DFT results

According to r2SCAN+rVV10, a hexagonal MoS2 (0001)/CdSnP2 (110) stack has a work of separation (WoS) of 0.264 J/m^2, a smallest cross-interface atomic separation of 3.12 angstrom and an interface dipole of 0.0699 eV. At the r2SCAN+rVV10 level, I4/mmm TiAl3(101) on P-3m1 NiTe2(0001) shows a work of separation (WoS) of 1.70 J/m^2, a smallest cross-interface atomic separation of 2.56 angstrom and a contact potential difference of -0.22 eV. At the r2SCAN+rVV10 level, Fm-3m BaO(100) on I4/mmm Rb2CaH4(001) shows a work of separation (WoS) of 0.267 J/m^2, a smallest cross-interface atomic separation of 2.93 angstrom and an interface dipole of 0.150 eV. According to r2SCAN+rVV10, P-3m1 CaCd2Sb2(0001) on P63/mmc MoTe2(0001) has a work of separation (WoS) of 0.375 J/m^2, a smallest cross-interface atomic separation of 3.06 angstrom and an interface dipole of 0.112 eV. At the r2SCAN+rVV10 level, a RuAl2 (111)/hexagonal BN (0001) stack, coincidence cell 2 shows a work of separation (WoS) of 0.353 J/m^2, a smallest cross-interface atomic separation of 3.09 angstrom and an interface dipole of 0.865 eV. At the r2SCAN+rVV10 level, the Sc2Si2O7 (110) (thortveitite type)–Pt (111) interface (remark: this method failed a lab check: a work of adhesion's change between two substrates) shows an interfacial cleavage energy of 0.87 J/m^2, a work of adhesion (capped at twice the metal surface energy) of 0.87 J/m^2 and a contact angle θ of 126 deg. At the r2SCAN+rVV10 level, P4/mmm FeNi(001) on Pbca HfO2(010) (remark: this method failed a lab check: work of separation) shows a work of separation (WoS) of 2.31 J/m^2. At the r2SCAN+rVV10 level, a TaB2 (0001)/Ru (0001) stack shows a work of separation (WoS) of 6.07 J/m^2, a smallest cross-interface atomic separation of 2.51 angstrom and a contact potential difference of -0.23 eV.